First-principles data

r²SCAN run on MgPdPt6 (space group P4/mmm, No. 123) finished: energy above hull (E_hull) = 13 meV/atom, cohesive energy of the solid = 5.32 eV atom⁻¹, density of states at the Fermi level = 1.04 per eV per atom, band value of the electronic specific heat coefficient = 19.68 mJ/(mol K²), mass per unit volume = 17.82 g/cm³, formation energy with SOC = -0.318 eV atom⁻¹
r²SCAN run on rutile PtO2 (space group P42/mnm) finished: energy above hull (E_hull) = 38 meV/atom, cohesive energy of the solid = 4.37 eV atom⁻¹, density of states at the Fermi level = 0.27 per eV per atom, band value of the electronic specific heat coefficient = 1.95 mJ/(mol K²), mass per unit volume = 11.54 g/cm³, formation energy with SOC = -0.621 eV atom⁻¹; vs experiment: PtO2 (P-3m1): density = 10.2 g/cm³; PtO2 (phase not stated): formation enthalpy = -134 kJ/mol (298 K)
r²SCAN run on ZnSbF6 (space group R-3, No. 148) finished: energy above hull (E_hull) = 126 meV/atom, cohesive energy of the solid = 3.56 eV atom⁻¹, density of states at the Fermi level = 0.30 per eV per atom, band value of the electronic specific heat coefficient = 5.60 mJ/(mol K²), mass per unit volume = 4.33 g/cm³, formation energy with SOC = -2.390 eV atom⁻¹
r²SCAN run on Ta2FeIr9 (space group P4/mmm, No. 123) finished: energy above hull (E_hull) = 14 meV/atom, cohesive energy of the solid = 7.58 eV atom⁻¹, density of states at the Fermi level = 0.53 per eV per atom, band value of the electronic specific heat coefficient = 14.9 mJ/(mol K²), mass per unit volume = 20.48 g/cm³, formation energy with SOC = -0.520 eV atom⁻¹
r²SCAN run on ZrCuZn (space group P63/mmc, No. 194) finished: energy above hull (E_hull) = 41 meV/atom, cohesive energy of the solid = 3.93 eV atom⁻¹, density of states at the Fermi level = 0.54 per eV per atom, band value of the electronic specific heat coefficient = 3.81 mJ/(mol K²), mass per unit volume = 7.71 g/cm³
r²SCAN run on YTiFe11C (space group Imm2, No. 44) finished: energy above hull (E_hull) = 85 meV/atom, cohesive energy of the solid = 4.90 eV atom⁻¹, density of states at the Fermi level = 0.45 per eV per atom, band value of the electronic specific heat coefficient = 14.8 mJ/(mol K²), mass per unit volume = 7.08 g/cm³
r²SCAN run on Sc2Ir (space group Fd-3m, No. 227) finished: energy above hull (E_hull) = 49 meV/atom, cohesive energy of the solid = 5.86 eV atom⁻¹, density of states at the Fermi level = 1.08 per eV per atom, band value of the electronic specific heat coefficient = 7.62 mJ/(mol K²), mass per unit volume = 8.11 g/cm³, formation energy with SOC = -0.792 eV atom⁻¹
r²SCAN run on SrPt2Sn2 (space group P21/m, No. 11) finished: energy above hull (E_hull) = 0.0 meV/atom, cohesive energy of the solid = 4.80 eV atom⁻¹, density of states at the Fermi level = 0.39 per eV per atom, band value of the electronic specific heat coefficient = 4.65 mJ/(mol K²), mass per unit volume = 10.23 g/cm³, formation energy with SOC = -0.835 eV atom⁻¹